Simulation summary

Compound, Symmetry, Theory, g(EF) [per eV per atom]
SrFeCoGe2, I-4m2, DFT (r2SCAN), 0.43
Cu2V7S12, "P-1, triclinic", DFT (r2SCAN), 0.20
SrAg2In5, "Immm, orthorhombic", DFT (r2SCAN), 0.31
Ti2Ta2Co, "I4/mmm, tetragonal", DFT (r2SCAN), 1.04
CrPd12In3, "P4/mmm, tetragonal", DFT (r2SCAN), 0.73
Sr2CuGa3, Fmmm, DFT (r2SCAN), 0.40
CaMo6Te6, "P-6, hexagonal", r2SCAN+rVV10, 0.15
Ba6PS2At3, "C2/m, monoclinic", r2SCAN+rVV10, 0.45